Task: estimate the r²SCAN+rVV10 result for Fm-3m CeO2(111) on Fm-3m CaF2(111).
Answer: W<sub>sep</sub> 1.43 J/m², minimum atom–atom distance between film and substrate 2.41 angstrom and interfacial dipole energy 0.0622 eV

Task: estimate the r²SCAN+rVV10 result for cubic Cu<sub>15</sub>Si<sub>4</sub>(100)/SnSe(010) [Cmcm] (remark: this method failed a lab check: work of separation).
Answer: W<sub>sep</sub> 0.954 J/m²